With DFT-PBEsol, we obtain for LuCuSeS [P3m1] a volume of the conventional unit cell (4 atoms) of 81.24 Å³.
Calculations on BaSbO2Cl [Cmcm] with r²SCAN+D3(BJ) yield a volume of the conventional unit cell of 413.0 Å³ and a number of atoms in the cell of 20.